Calculated properties

We ran r²SCAN on IrZnGa in Pnma and found that its cell volume V (12 atoms) is 169.6 Å³ and its volume per atom is 14.13 Å³.
We ran PET-MAD-S 1.6 (machine-learned potential) on NaCl-type YTe and found that its cell volume V (Z = 4) is 233.0 Å³ and its volume per atom is 29.13 Å³.
When Rh₄Mg₃Si in R3̄m, No. 166 is calculated with r²SCAN, the cell volume V (hexagonal axes, 24 atoms) is 333.6 Å³.
When C11b NbSi₂ in I4/mmm, No. 139 is calculated with PBEsol, the cell volume V (6 atoms) is 86.86 Å³.
When AlSH in P1, No. 1 is calculated with rVV10, the cell volume V (6 atoms) is 114.0 Å³ and the volume per atom is 19.00 Å³.
When Au₂Ti in I4/mmm, No. 139 is calculated with SOGGA, the cell volume V is 97.39 Å³, the number of atoms in the cell is 6 and the volume per atom is 16.23 Å³.
When BiPd4Te7 in P3m1 is calculated with optB86b-vdW, the cell volume V is 299.9 Å³ and the number of atoms in the cell is 12.
We ran TPSS on CaSrNH in R3m, No. 160 and found that its cell volume V (hexagonal axes) is 215.0 Å³ and its number of atoms in the cell is 12.
We ran r2SCAN+U on Ni₂SiO₅ in P2₁/c, No. 14 and found that its cell volume V (32 atoms) is 346.2 Å³.
We ran PBEsol on Tl₃Lu in Pm3̄m, No. 221 and found that its cell volume V (Z = 1) is 100.1 Å³ and its volume per atom is 25.03 Å³.
We ran r²SCAN on LiWIr2 in Fm-3m and found that its cell volume V is 223.0 Å³ and its number of formula units Z is 4.
When Re₂Nb₂S₃Se₅ in P3m1, No. 156 is calculated with PBE+D3(BJ), the cell volume V (12 atoms) is 232.1 Å³.
We ran MACE-MPA-0 (machine-learned potential) on Ga₃AlSc₂N₆ in Pm, No. 6 and found that its cell volume V (Z = 1) is 122.4 Å³.
When InMg₂PN₄ in Pmn2₁, No. 31 is calculated with PET-OMat-S (machine-learned potential), the cell volume V is 195.6 Å³ and the number of atoms in the cell is 16.
We ran r2SCAN+U+rVV10 on ThMnI₆ in C2, No. 5 and found that its cell volume V is 662.7 Å³ and its number of atoms in the cell is 16.
When C₁₆H₁₆N₂S₂ in P1̄, No. 2 is calculated with r2SCAN+rVV10, the cell volume V is 736.6 Å³, the number of formula units Z is 2 and the volume per atom is 10.23 Å³.